| Compound | Symmetry | Theory | Result |
|---|---|---|---|
| CuLa$_4$O$_7$ | No. 12 | r²SCAN | volume of the conventional unit cell 364.3 Å³; number of formula units Z 2; volume per atom 15.18 Å³ |
| MgHgS2 | R3m | MACE-MPA-0 (machine-learned potential) | volume of the conventional unit cell (hexagonal axes) 301.8 Å³; number of formula units Z 3; volume per atom 25.15 Å³ |
| Pd$_2$SrAs$_2$ | No. 129 | PET-OMat-S (machine-learned potential) | volume of the conventional unit cell 204.9 Å³; number of atoms in the cell 10 |
| L11 NiCu | R-3m | LDA | volume of the conventional unit cell (hexagonal axes) 62.53 Å³; number of formula units Z 3 |